- Al$_2$BAs$_3$ [P3m1, #156]: WC cell volume (Z = 1) 119.0 Å³
- LaYN2 [C2/m]: DFT (PBEsol) unit cell volume (Z = 4) 261.7 Å³
- MgCd$_4$SeS$_4$ [I-4, #82]: DFT (PBEsol) unit cell volume 497.4 Å³, number of formula units Z 2
- vanadium tungsten oxide VWO$_5$ [Amm2, #38]: PET-OMat-S (machine-learned potential) volume of the conventional unit cell 186.0 Å³, number of formula units Z 2
- HfV$_3$CN$_2$ [Imm2, #44]: r2SCAN meta-GGA volume of the conventional unit cell (14 atoms) 150.3 Å³
- lead hafnium tin oxide Pb$_2$HfSnO$_6$ [P4/mmm, #123]: DFT-LDA unit cell volume 133.2 Å³, number of atoms in the cell 10, volume per atom 13.32 Å³
- magnesium gallium titanium oxide MgGa$_2$TiO$_6$ [P6$_3$mc, #186]: r2SCAN meta-GGA unit cell volume (Z = 6) 631.8 Å³, volume per atom 10.53 Å³
- NaSbSe2 [R-3m]: r2SCAN meta-GGA unit-cell volume (hexagonal axes, Z = 3) 309.2 Å³
- yttrium indium selenide YInSe$_2$ [R-3m, #166]: r2SCAN meta-GGA cell volume V (hexagonal axes, 12 atoms) 343.2 Å³
- ruthenium cobalt nickel silicide RuCo$_2$Ni$_2$Si$_{10}$ [R3m, #160]: MACE-MPA-0 (machine-learned potential) conventional cell volume (hexagonal axes) 611.0 Å³, number of atoms in the cell 45, volume per atom 13.58 Å³
- ordered Sn$_{0.5}$Si$_{0.5}$O$_2$ [Cmmm, #65]: PET-OMat-S+D3(BJ) (machine-learned potential) unit-cell volume (12 atoms) 120.6 Å³, volume per atom 10.05 Å³
- rock-salt BaTe [Fm-3m]: PBE0 conventional cell volume 349.8 Å³, number of atoms in the cell 8, volume per atom 43.72 Å³